{"compound": "Al₅IrNi₂Co₂", "space_group": "C2/m, No. 12", "method": "r²SCAN", "conventional cell volume [Å³]": 239.6, "number of formula units Z": 2, "volume per atom [Å³]": 11.98}
{"compound": "o-HfO₂", "space_group": "Pca2₁, No. 29", "method": "GGA-PBEsol", "conventional cell volume [Å³]": 132.2, "number of atoms in the cell": 12}
{"compound": "EuRu4Sb12", "space_group": "Im-3", "method": "HSE", "unit cell volume [Å³]": 800.4, "number of atoms in the cell": 34}
{"compound": "RuNi₃Nb₈", "space_group": "C2/m, No. 12", "method": "GGA-PBEsol", "unit cell volume [Å³]": 369.8, "number of atoms in the cell": 24, "volume per atom [Å³]": 15.41}
{"compound": "AcCuF6", "space_group": "R-3m", "method": "SevenNet-l3i5+D3(BJ) (machine-learned potential)", "remark": "not the ground state", "unit cell volume (hexagonal axes) [Å³]": 300.1, "number of formula units Z": 3}
{"compound": "hcp Ni", "method": "GGA-PBE", "unit-cell volume (2 atoms) [Å³]": 21.81}
{"compound": "gamma-CuBr", "space_group": "F-43m", "method": "PET-OMat-S (machine-learned potential)", "unit cell volume (8 atoms) [Å³]": 185.4}
{"compound": "In₅ScN₆", "space_group": "P3m1, No. 156", "method": "TM", "volume of the unit cell (Z = 1) [Å³]": 185.2}